Ti₃Fe₂Pd [#123] | r2SCAN | cell volume (6 atoms) 81.98 Å³
CaSO₄ [#216] | PET-OMat-S (machine-learned potential) | unit cell volume (24 atoms) 619.5 Å³
AuAgIn4 [P4/mmm] | r²SCAN+SOC | volume of the unit cell 142.0 Å³ | number of formula units Z 1
Ba₂ScO₄ [#139] | r²SCAN+rVV10 | unit cell volume 228.4 Å³ | number of atoms in the cell 14
IrCuGaAl [#67] | r2SCAN | unit cell volume 214.2 Å³ | number of atoms in the cell 16
CsZn₂Sb₂ [#139] | r²SCAN+rVV10 | volume of the conventional unit cell 296.5 Å³ | number of formula units Z 2
TiTaSn [#139] | PET-OMAD-S (machine-learned potential) | volume of the unit cell 228.7 Å³ | number of formula units Z 4
Co₄Mn₃Al [#229] | optB88-vdW | unit cell volume (16 atoms) 183.0 Å³
PtPd₃P [#12] | PET-MAD-S 1.6 (machine-learned potential) | unit cell volume 303.7 Å³ | number of formula units Z 4
Zr₂VReGe₂ [#115] | r2SCAN | unit-cell volume 101.8 Å³ | number of formula units Z 1
La₃Ni₂Si₃ [#63] | PBEsol | volume of the unit cell (32 atoms) 673.9 Å³
Zr6WSb2 [P-62m] | optB86b-vdW | conventional cell volume (9 atoms) 196.6 Å³
Ba3Ag2Si2Te8 [I-42d] | r²SCAN+rVV10 | unit cell volume 4110 Å³ | number of formula units Z 8 | volume per atom 34.25 Å³
Ba2Ca2Zn2AsPBi2 [Cm] | SOGGA | cell volume 562.6 Å³ | number of formula units Z 2
Cs2PbF6 [P-3m1] | HSE06 | cell volume (Z = 1) 187.6 Å³
YRhPtAu [#47] | r2SCAN | unit cell volume (Z = 1) 69.78 Å³